tetragonal SrSnO3 in I4/mcm, strontium self-interstitial, at the defect's most favorable μ limit
functional: r2SCAN with HSE06 band edges
remark: further charges may be stable
formation energy (E_F = E_g/2): 4.26 eV

ordered Mg0.75Zn0.25O in Pmmm, lithium-on-zinc substitution, at the defect's most favorable μ limit
functional: r2SCAN with HSE06 band edges
remark: further charges may be stable
formation energy (E_F = E_g/2): -0.82 eV

black P, germanium on a lattice site, at the defect's most favorable μ limit
functional: r2SCAN+rVV10 with HSE06 band edges
formation energy (E_F = E_g/2): 0.46 eV

perovskite CaZrS3, nitrogen-on-sulfur substitution, 4c position, (x, y, z) = (0.46, 0.25, 0.63), growth chemical potentials minimizing the defect's E_form
functional: r2SCAN with HSE06 band edges
formation energy (E_F = E_g/2): 1.71 eV

Cu2CdSnTe2S2 in Fmm2, nitrogen-on-tellurium substitution, at the defect's most favorable μ limit
functional: r2SCAN+rVV10 with HSE06 band edges
formation energy (E_F = E_g/2): 2.71 eV

Bi2Mg4O9 in P-3c1, aluminum-on-magnesium substitution, 4d position (1/3, 2/3, 0.02), host decomposition products as chemical reservoirs
functional: r2SCAN with HSE06 band edges
remark: further charges may be stable
formation energy (E_F = E_g/2): -0.16 eV

orthorhombic SrBi2Nb2O9, lithium-on-strontium substitution, at the defect's most favorable μ limit
functional: r2SCAN with HSE06 band edges
remark: further charges may be stable
formation energy (E_F = E_g/2): 0.81 eV

Al4SiO8 in C2/m, N on O's site, site 4i at 0.36 0 0.54, in the growth that favours it most
functional: r2SCAN with HSE06 band edges
formation energy (E_F = E_g/2): 1.76 eV

Cu2CdGeTe2Se2 in C2, cadmium vacancy, at the defect's most favorable μ limit
functional: r2SCAN+rVV10 with HSE06 band edges
formation energy (E_F = E_g/2): 0.79 eV

rhombohedral LaGaO3, chlorine-on-oxygen substitution, at the defect's most favorable μ limit
functional: r2SCAN with HSE06 band edges
formation energy (E_F = E_g/2): 2.76 eV

ordered Mg0.5Zn0.5Te0.5Se0.5 in R3m, nitrogen-on-selenium substitution, at the defect's most favorable μ limit
functional: r2SCAN+rVV10 with HSE06 band edges
formation energy (E_F = E_g/2): 0.80 eV

2H-InAs, magnesium-on-indium substitution, at the defect's most favorable μ limit
functional: r2SCAN+rVV10 with HSE06 band edges
formation energy (E_F = E_g/2): 0.53 eV

YCuSe2 in P2/m, copper-on-yttrium antisite defect, Wyckoff position 1a at (0, 0, 0), chemical potentials most favourable to the defect
functional: r2SCAN with HSE06 band edges
remark: further charges may be stable
formation energy (E_F = E_g/2): 0.66 eV

chalcopyrite CaGeN2, nitrogen vacancy, chemical potentials set by the host's decomposition products
functional: r2SCAN with HSE06 band edges
remark: The perfect crystal gains by a distortion that a defect or a carrier set off in another calculation, so it is probably unstable at 0 K, and these numbers are for the undistorted form
formation energy (E_F = E_g/2): 1.74 eV

Mg2Ti3O8 in P63mc, chlorine-on-oxygen substitution, 6c position, (x, y, z) = (0.16, 0.84, 0.27), growth chemical potentials minimizing the defect's E_form
functional: r2SCAN with HSE06 band edges
remark: further charges may be stable
formation energy (E_F = E_g/2): -0.44 eV

half-Heusler HfCoSb in F-43m, cobalt vacancy, at the defect's most favorable μ limit
functional: r2SCAN with HSE06 band edges
formation energy (E_F = E_g/2): 0.76 eV

CaZnO2 in Pna21, calcium vacancy, at the defect's most favorable μ limit
functional: r2SCAN with HSE06 band edges
formation energy (E_F = E_g/2): 1.97 eV

NbSe2Cl2 in P-1, oxygen-on-chlorine substitution, Wyckoff position 2i (0.16, 0.99, 0.78), at the chemical potential limit that most favours the defect
functional: r2SCAN+rVV10 with HSE06 band edges
formation energy (E_F = E_g/2): 1.42 eV

Na3NdSc2Te6 in C2/m, magnesium-on-scandium substitution, at the defect's most favorable μ limit
functional: r2SCAN+rVV10 with HSE06 band edges
formation energy (E_F = E_g/2): -0.09 eV